We ran r²SCAN on intermetallic CaLaAl (space group R-3m) and found that its mean Bader basin volume (Ca) is 18.7 Å³, its mean Bader basin volume (La) is 31.4 Å³ and its mean Bader basin volume (Al) is 43.4 Å³.